{"formula": "bismuth indate", "sg": "Pna2_1", "xc": "DFT (r2SCAN)", "second-order elastic constant C44 [GPa]": 54.4, "second-order elastic constant C55 [GPa]": 62.8, "second-order elastic constant C66 [GPa]": 54.2}
{"formula": "La7Rh5", "sg": "C2/m", "xc": "DFT (r2SCAN)", "second-order elastic constant C46 [GPa]": 0.9}
{"formula": "Sr2Ag3Zn4Al", "sg": "P-4m2", "xc": "DFT (r2SCAN)", "second-order elastic constant C11 [GPa]": 82.8, "second-order elastic constant C12 [GPa]": 33.5, "second-order elastic constant C13 [GPa]": 54.3, "second-order elastic constant C33 [GPa]": 79.2, "second-order elastic constant C44 [GPa]": 19.3, "second-order elastic constant C66 [GPa]": 11.1}
{"formula": "MgZn2O3", "sg": "Imm2", "xc": "DFT (r2SCAN)", "second-order elastic constant C11 [GPa]": 224, "second-order elastic constant C12 [GPa]": 75.4, "second-order elastic constant C13 [GPa]": 127, "second-order elastic constant C22 [GPa]": 220, "second-order elastic constant C23 [GPa]": 127, "second-order elastic constant C33 [GPa]": 166}
{"formula": "Ba3AgN", "sg": "P6_3/mmc", "xc": "r²SCAN+rVV10", "remark": "elastically unstable", "second-order elastic constant C11 [GPa]": 27.6, "second-order elastic constant C12 [GPa]": 16.8, "second-order elastic constant C13 [GPa]": 4.7, "second-order elastic constant C33 [GPa]": 50.6, "second-order elastic constant C44 [GPa]": -13.9}
{"formula": "Cu3V(PO4)4", "sg": "Pm", "xc": "DFT (r2SCAN)", "second-order elastic constant C46 [GPa]": 12.0}
{"formula": "C20H22N2NiO10S2", "sg": "P-1", "xc": "r²SCAN+rVV10", "second-order elastic constant C24 [GPa]": 1.9, "second-order elastic constant C25 [GPa]": -1.5, "second-order elastic constant C26 [GPa]": -7.9, "second-order elastic constant C34 [GPa]": 15.0, "second-order elastic constant C35 [GPa]": -7.6, "second-order elastic constant C36 [GPa]": -14.8}
{"formula": "LaNi4As2", "sg": "R-3m", "xc": "DFT (r2SCAN)", "second-order elastic constant C11 [GPa]": 246, "second-order elastic constant C12 [GPa]": 113, "second-order elastic constant C13 [GPa]": 86.7, "second-order elastic constant C33 [GPa]": 209, "second-order elastic constant C44 [GPa]": 47.1, "second-order elastic constant C14 [GPa]": 53.2}
{"formula": "rhodium diarsenide", "sg": "Pnnm", "xc": "DFT (r2SCAN)", "second-order elastic constant C44 [GPa]": 62.0, "second-order elastic constant C55 [GPa]": 115, "second-order elastic constant C66 [GPa]": 116}
{"formula": "BaCu4As2", "sg": "Cmmm", "xc": "DFT (r2SCAN)", "second-order elastic constant C44 [GPa]": 28.2, "second-order elastic constant C55 [GPa]": 12.2, "second-order elastic constant C66 [GPa]": 34.8}
{"formula": "PtAlO4", "sg": "I41md", "xc": "DFT (r2SCAN)", "second-order elastic constant C11 [GPa]": 481, "second-order elastic constant C12 [GPa]": 62.1, "second-order elastic constant C13 [GPa]": 158, "second-order elastic constant C33 [GPa]": 491, "second-order elastic constant C44 [GPa]": 129, "second-order elastic constant C66 [GPa]": 42.5}
{"formula": "BaP2", "sg": "P2_1/c", "xc": "r²SCAN+rVV10", "second-order elastic constant C11 [GPa]": 76.6, "second-order elastic constant C12 [GPa]": 26.9, "second-order elastic constant C13 [GPa]": 24.3, "second-order elastic constant C22 [GPa]": 60.4, "second-order elastic constant C23 [GPa]": 23.6, "second-order elastic constant C33 [GPa]": 96.0}
{"formula": "CaFe2F10", "sg": "Pc", "xc": "r²SCAN+U and HSE06", "second-order elastic constant C11 [GPa]": 21.5, "second-order elastic constant C12 [GPa]": 21.6, "second-order elastic constant C13 [GPa]": 11.9, "second-order elastic constant C22 [GPa]": 45.8, "second-order elastic constant C23 [GPa]": 16.1, "second-order elastic constant C33 [GPa]": 56.6}
{"formula": "BiCuZrS4", "sg": "Imma", "xc": "DFT (r2SCAN)", "second-order elastic constant C11 [GPa]": 123, "second-order elastic constant C12 [GPa]": 42.0, "second-order elastic constant C13 [GPa]": 48.2, "second-order elastic constant C22 [GPa]": 101, "second-order elastic constant C23 [GPa]": 56.9, "second-order elastic constant C33 [GPa]": 120}
{"formula": "GeVO4", "sg": "Cmmm", "xc": "r²SCAN+U", "second-order elastic constant C11 [GPa]": 526, "second-order elastic constant C12 [GPa]": 22.9, "second-order elastic constant C13 [GPa]": 227, "second-order elastic constant C22 [GPa]": 573, "second-order elastic constant C23 [GPa]": 145, "second-order elastic constant C33 [GPa]": 480}
{"formula": "Tl2MgGeSe4", "sg": "I-42m", "xc": "r²SCAN+rVV10", "second-order elastic constant C11 [GPa]": 50.1, "second-order elastic constant C12 [GPa]": 19.8, "second-order elastic constant C13 [GPa]": 18.8, "second-order elastic constant C33 [GPa]": 82.7, "second-order elastic constant C44 [GPa]": 13.1, "second-order elastic constant C66 [GPa]": 11.0}
{"formula": "Sc5Ni", "sg": "C2/m", "xc": "DFT (r2SCAN)", "second-order elastic constant C46 [GPa]": -5.1}
{"formula": "ErCuS2", "sg": "Pnma", "xc": "DFT (r2SCAN)", "second-order elastic constant C44 [GPa]": 27.0, "second-order elastic constant C55 [GPa]": 46.1, "second-order elastic constant C66 [GPa]": 28.1}
{"formula": "TbCoGa5", "sg": "P4/mmm", "xc": "DFT (r2SCAN)", "second-order elastic constant C11 [GPa]": 194, "second-order elastic constant C12 [GPa]": 40.1, "second-order elastic constant C13 [GPa]": 54.8, "second-order elastic constant C33 [GPa]": 191, "second-order elastic constant C44 [GPa]": 58.4, "second-order elastic constant C66 [GPa]": 55.1}
{"formula": "Sc2Bi", "sg": "P4/nmm", "xc": "DFT (r2SCAN)", "second-order elastic constant C11 [GPa]": 110, "second-order elastic constant C12 [GPa]": 51.7, "second-order elastic constant C13 [GPa]": 34.9, "second-order elastic constant C33 [GPa]": 151, "second-order elastic constant C44 [GPa]": 34.1, "second-order elastic constant C66 [GPa]": 59.8}
{"formula": "Ca6RhPt", "sg": "Amm2", "xc": "r²SCAN+rVV10", "second-order elastic constant C11 [GPa]": 53.2, "second-order elastic constant C12 [GPa]": 25.7, "second-order elastic constant C13 [GPa]": 15.7, "second-order elastic constant C22 [GPa]": 61.5, "second-order elastic constant C23 [GPa]": 25.9, "second-order elastic constant C33 [GPa]": 34.5}
{"formula": "La4AgAl3", "sg": "P4/mmm", "xc": "DFT (r2SCAN)", "second-order elastic constant C11 [GPa]": 69.0, "second-order elastic constant C12 [GPa]": 31.7, "second-order elastic constant C13 [GPa]": 49.0, "second-order elastic constant C33 [GPa]": 60.4, "second-order elastic constant C44 [GPa]": 36.5, "second-order elastic constant C66 [GPa]": 47.9}
{"formula": "ThCoSi3", "sg": "I4mm", "xc": "DFT (r2SCAN)", "second-order elastic constant C11 [GPa]": 230, "second-order elastic constant C12 [GPa]": 87.5, "second-order elastic constant C13 [GPa]": 93.4, "second-order elastic constant C33 [GPa]": 248, "second-order elastic constant C44 [GPa]": 78.4, "second-order elastic constant C66 [GPa]": 93.6}
{"formula": "K2Ca3Si3O10", "sg": "P-1", "xc": "DFT (r2SCAN)", "second-order elastic constant C24 [GPa]": -18.3, "second-order elastic constant C25 [GPa]": -12.0, "second-order elastic constant C26 [GPa]": -12.8, "second-order elastic constant C34 [GPa]": -16.9, "second-order elastic constant C35 [GPa]": -14.8, "second-order elastic constant C36 [GPa]": -19.8}
{"formula": "BaSrNbO4", "sg": "I4mm", "xc": "DFT (r2SCAN)", "second-order elastic constant C11 [GPa]": 258, "second-order elastic constant C12 [GPa]": 66.4, "second-order elastic constant C13 [GPa]": 82.1, "second-order elastic constant C33 [GPa]": 208, "second-order elastic constant C44 [GPa]": 48.2, "second-order elastic constant C66 [GPa]": 54.5}
{"formula": "ghiaraite (CaCl2·4H2O)", "xc": "r²SCAN+rVV10", "second-order elastic constant C44 [GPa]": 17.9, "second-order elastic constant C55 [GPa]": 11.6, "second-order elastic constant C66 [GPa]": 12.4, "second-order elastic constant C14 [GPa]": 2.3, "second-order elastic constant C15 [GPa]": 6.5, "second-order elastic constant C16 [GPa]": 5.9}
{"formula": "C14H13AgF6N5P", "sg": "P-1", "xc": "r²SCAN+rVV10", "second-order elastic constant C24 [GPa]": 0.4, "second-order elastic constant C25 [GPa]": 1.4, "second-order elastic constant C26 [GPa]": 2.2, "second-order elastic constant C34 [GPa]": -1.9, "second-order elastic constant C35 [GPa]": 13.4, "second-order elastic constant C36 [GPa]": 2.8}
{"formula": "Y7Pt2S2", "sg": "Imm2", "xc": "DFT (r2SCAN)", "second-order elastic constant C11 [GPa]": 129, "second-order elastic constant C12 [GPa]": 56.9, "second-order elastic constant C13 [GPa]": 53.1, "second-order elastic constant C22 [GPa]": 120, "second-order elastic constant C23 [GPa]": 36.9, "second-order elastic constant C33 [GPa]": 80.5}
{"formula": "Sc5Se7", "sg": "C2/m", "xc": "DFT (r2SCAN)", "second-order elastic constant C11 [GPa]": 127, "second-order elastic constant C12 [GPa]": 47.1, "second-order elastic constant C13 [GPa]": 48.0, "second-order elastic constant C22 [GPa]": 145, "second-order elastic constant C23 [GPa]": 37.5, "second-order elastic constant C33 [GPa]": 134}
{"formula": "Mg6NiAu5", "sg": "Cmmm", "xc": "DFT (r2SCAN)", "second-order elastic constant C11 [GPa]": 158, "second-order elastic constant C12 [GPa]": 37.5, "second-order elastic constant C13 [GPa]": 85.7, "second-order elastic constant C22 [GPa]": 151, "second-order elastic constant C23 [GPa]": 84.8, "second-order elastic constant C33 [GPa]": 108}
{"formula": "Sr6Cu2Sn7", "sg": "C2/m", "xc": "DFT (r2SCAN)", "second-order elastic constant C11 [GPa]": 68.5, "second-order elastic constant C12 [GPa]": 25.3, "second-order elastic constant C13 [GPa]": 25.1, "second-order elastic constant C22 [GPa]": 68.6, "second-order elastic constant C23 [GPa]": 28.5, "second-order elastic constant C33 [GPa]": 81.6}
{"formula": "MgCu2Zn9", "sg": "P6/mmm", "xc": "DFT (r2SCAN)", "second-order elastic constant C11 [GPa]": 187, "second-order elastic constant C12 [GPa]": 73.3, "second-order elastic constant C13 [GPa]": 51.0, "second-order elastic constant C33 [GPa]": 115, "second-order elastic constant C44 [GPa]": 25.7}